cubic ordered In0.125Ga0.875As in F-43m
functional: r2SCAN meta-GGA
K0: 70 GPa

Ba8PdO2 in C2/m
functional: r2SCAN+rVV10
K0: 10 GPa

trigonal Hf2Nb2Mn6GaAl in P3m1
functional: r2SCAN meta-GGA
K0: 97 GPa

orthorhombic BeHg2ZnTe4 in Pmm2
functional: DFT (PBEsol)
K0: 48 GPa

rhombohedral Sn4SbP2 in R-3m
functional: DFT (PBEsol)
K0: 57 GPa

tetragonal CaScSb in P4/nmm
functional: DFT (PBEsol)
K0: 52 GPa

tetragonal ordered ZnS0.2Te0.8 in I-4
functional: DFT (PBEsol)
K0: 55 GPa

monoclinic Ba2Ir3O8 in C2/m
functional: r2SCAN meta-GGA
K0: 121 GPa

orthorhombic BAl3P3Sb in Pmm2
functional: SG4
K0: 87 GPa

monoclinic MnSc2Se4 in C2/m
functional: r2SCAN meta-GGA
K0: 56 GPa

CaPd2PAs in I4mm
functional: DFT (PBEsol)
K0: 112 GPa

Gd2Co7-type La2Ni7
functional: r2SCAN meta-GGA
K0: 131 GPa

hexagonal BaSr2Y6O12 in P-6
functional: r2SCAN meta-GGA
K0: 122 GPa

monoclinic Hf2Ta3NbW2Si4 in Pm
functional: PET-OMAD-S (machine-learned potential)
K0: 185 GPa

rhombohedral Sc2BiSe in R-3m
functional: r2SCAN+rVV10
K0: 76 GPa

orthorhombic Ba2InSnS5 in Cmc2_1
functional: r2SCAN+rVV10
K0: 43 GPa